DFT results

formula, symmetry, functional, states at the Fermi level [per eV per atom]
iron rhodium nitride Fe7RhN2, "Fm-3m, #225", DFT (r2SCAN), 0.56
cesium vanadium iodide CsV2I8, "P-1, #2", r2SCAN+U+rVV10, 0.58
Y4CuGe8, Pmm2, DFT (r2SCAN), 0.32
nickel bismuth sulfide Ni2BiS, "Pmma, #51", r2SCAN+rVV10, 0.54
ScCoB4, Pbam, DFT (r2SCAN), 0.31
Nb3V2W2 intermetallic, "C2/m, #12", DFT (r2SCAN), 1.10
Hf3NiCu2Zn3 intermetallic, "P-62m, #189", DFT (r2SCAN), 0.72
La5Mg3, Cmmm, DFT (r2SCAN), 1.24
Zr6Co2Ru intermetallic, "Immm, #71", DFT (r2SCAN), 0.92
titanium vanadium silicide Ti2V3Si4, "P2_1/c, #14", DFT (r2SCAN), 0.45
CoVY2Si2C, "Cm, #8", DFT (r2SCAN), 0.46
Ti6Co5 intermetallic, "Cmmm, #65", DFT (r2SCAN), 0.70
CuAuZn3, P21/m, DFT (r2SCAN), 0.23
Ni5GeP, P4/mmm, DFT (r2SCAN), 0.59
PtY8Te4Se3, "R-3m, #166", r2SCAN+rVV10, 0.37
HfZr3C4, Pm-3m, DFT (r2SCAN), 0.12
Y8Te4SeS3, R-3m, r2SCAN+rVV10, 0.31
MoWTeSeS2, "P3m1, #156", r2SCAN+rVV10, 0.062
hafnium chromium silicide Hf2Cr3Si, "R-3m, #166", DFT (r2SCAN), 0.83
hafnium indium boride Hf5In3B, "P6_3/mcm, #193", DFT (r2SCAN), 0.48
SrSc4 intermetallic, "I4/mmm, #139", DFT (r2SCAN), 0.47
YbNi4Au intermetallic, "F-43m, #216", DFT (r2SCAN), 1.56
Ti6VGa intermetallic, "Amm2, #38", DFT (r2SCAN), 0.80
BaRh2Zn2 intermetallic, "I4/mmm, #139", DFT (r2SCAN), 0.35
Sc5GeBi2, "Pnma, #62", DFT (r2SCAN), 0.71
Sc4Pd5Al, P4/mmm, DFT (r2SCAN), 0.55
barium cobalt germanide BaCoGe, "P4/nmm, #129", r2SCAN+rVV10, 0.49
HoCu4Ag, F-43m, DFT (r2SCAN), 0.56
manganese nickel telluride MnNi5Te, "P4/mmm, #123", DFT (r2SCAN), 0.54
hafnium zirconium copper silicide HfZrCuSi4, "Cmcm, #63", DFT (r2SCAN), 0.25
V4MoRu3 intermetallic, "Pmmm, #47", DFT (r2SCAN), 0.90
Zr2Pd3Pt3 intermetallic, "Pmmm, #47", DFT (r2SCAN), 0.15